Simulation summary

Q: What does r2SCAN+rVV10 give for BaSrBe2Cl8 [R-3, #148]?
A: The electron density of states mass is 2.2 m_e, the effective density of conduction states at 300 K is 8e+19 per cm³, the distance to the next conduction band is 0.23 eV, the hole mass is 5.7 m_e, the hole density of states mass is 7.4 m_e and the effective density of valence states at 300 K is 5e+20 per cm³.